[r²SCAN] TaNbRuPt [Pmmm, no. 47]: orbital-resolved DOS at EF for Ta 5d (eV⁻¹ per Ta atom) = 0.85, orbital-resolved DOS at EF for Nb 4d (eV⁻¹ per Nb atom) = 0.98, orbital-resolved DOS at EF for Ru 4d (eV⁻¹ per Ru atom) = 0.60, orbital-resolved DOS at EF for Pt 5d (eV⁻¹ per Pt atom) = 0.25
[r²SCAN + SOC] Cs2Rb3TlCl6 [C2/m, no. 12]: spin-splitting energy ΔE (VB) = 0.00 meV, coefficient α of the SOC-induced valence-band spin splitting = 0.00 eV Å, conduction band spin-splitting energy = 0.00 meV, linear spin-splitting coefficient of the conduction band = 0.00 eV Å
[GAM] B2 PdIn, biaxially strained by +1.2% in the (110) plane: average volume per atom = 18.8 Å³/atom
[HSE06] half-Heusler yttrium palladium bismuthide(100) surface, outermost layer Pd, subsurface YBi, from the bulk band edges: E_vac − E_VBM = 3.61 eV
[r²SCAN] AgSnGe2Se4 [Fmm2, no. 42], 119Sn Mössbauer parameters: Sn isomer shift δ (vs. CaSnO3 or SnO2) = 2.92 mm/s, Sn Mössbauer ΔEQ = -0.07 mm/s, Vzz(Sn) = 0.89 ×10²¹ V/m², asymmetry parameter of the electric field gradient at Sn = 0.34
[r²SCAN + SOC] RbLaO2 [R-3m, no. 166], electron carriers: S (600 K, doping 1e+18 cm⁻³) = -639 μV/K, S (600 K, doping 1e+19 cm⁻³) = -441 μV/K, S (600 K, doping 1e+20 cm⁻³) = -248 μV/K, S (600 K, doping 1e+21 cm⁻³) = -91 μV/K
[r²SCAN+rVV10] OsGa15Si8Te8 [C2, no. 5]: computed E_gap = 0.00 eV
[r²SCAN+rVV10] PtSb4Si4Te11(101) surface [P1, no. 1]: surface energy σ = 0.26 J/m2
[r²SCAN] CaGa2As2O7 [R32, no. 155] (remark: signs depend on the cell's orientation): 11 component of the linear electro-optic tensor r = -1.83 pm/V, 41 component of the linear electro-optic tensor r = 0.00 pm/V
[r²SCAN] SrCa2V2O8 [R-3]: me* in the ab plane = 6.3 m_0, electron effective mass me* along the c direction = 5.4 m_0
[LDA (VWN)] MoNi4 [I4/m, no. 87], biaxially strained by +3% in the (001) plane: DOS within ~0.2 eV of EF = 0.972 states/eV per atom
[r²SCAN] InSbTe2 [C2/m, no. 12]: mh* (harmonic average over directions) = 0.368 m_0